r²SCAN predicts that orthorhombic LaPtGa₂Al (space group Imm2) has an ω_p of 4.57 eV, a root-mean-square Fermi velocity of 5.92 ×10⁵ m/s, an interconnect figure of merit ρλ of 14.8 ×10⁻¹⁶ Ω m², a minimum plasma frequency of 3.94 eV, a maximum Drude plasma frequency of 4.88 eV and a ρλ product along the best axis of 13.2 ×10⁻¹⁶ Ω m².

r2SCAN+U+rVV10 gives rhombohedral CsZn₂CrI₈ (space group R3̄) a spin splitting between the valence band edges of 0.00 eV and an energy of the other spin channel's band edge above the conduction band minimum of 1.67 eV.

HSE gives hexagonal YTeF (space group P6₃/mmc) a calculated energy band gap of 1.17 eV.

r2SCAN+U predicts that FeSiP3O11 (space group R-3c) has a mean onsite force constant of the iron atoms of 255 N/m, a mean onsite force constant of the silicon atoms of 800 N/m, a mean onsite force constant of the phosphorus atoms of 1021 N/m and a mean onsite force constant of the oxygen atoms of 401 N/m.